{"formula": "tetragonal Pd5SiBi", "sg": "P4/mmm", "xc": "r2SCAN", "plasma frequency [eV]": 4.30, "rms Fermi velocity [×10⁵ m/s]": 5.53, "resistivity times mean free path [×10⁻¹⁶ Ω m²]": 15.6, "lowest plasma frequency [eV]": 4.18, "highest plasma frequency [eV]": 4.36, "resistivity times mean free path along best axis [×10⁻¹⁶ Ω m²]": 14.9}
{"formula": "monoclinic Hf4NiCuP2", "sg": "Pm", "xc": "r2SCAN", "plasma frequency [eV]": 3.34, "rms Fermi velocity [×10⁵ m/s]": 3.29, "resistivity times mean free path [×10⁻¹⁶ Ω m²]": 16.1, "lowest plasma frequency [eV]": 1.98, "highest plasma frequency [eV]": 4.86, "resistivity times mean free path along best axis [×10⁻¹⁶ Ω m²]": 8.09}
{"formula": "FePd3", "sg": "I4/mmm", "xc": "r2SCAN", "plasma frequency [eV]": 4.96, "rms Fermi velocity [×10⁵ m/s]": 5.51, "resistivity times mean free path [×10⁻¹⁶ Ω m²]": 13.0, "lowest plasma frequency [eV]": 4.91, "highest plasma frequency [eV]": 4.98, "resistivity times mean free path along best axis [×10⁻¹⁶ Ω m²]": 13.0}
{"formula": "tetragonal VWSb", "sg": "I4/mmm", "xc": "r²SCAN+rVV10", "plasma frequency [eV]": 2.67, "rms Fermi velocity [×10⁵ m/s]": 3.63, "resistivity times mean free path [×10⁻¹⁶ Ω m²]": 26.4, "lowest plasma frequency [eV]": 0.60, "highest plasma frequency [eV]": 3.24, "resistivity times mean free path along best axis [×10⁻¹⁶ Ω m²]": 18.0}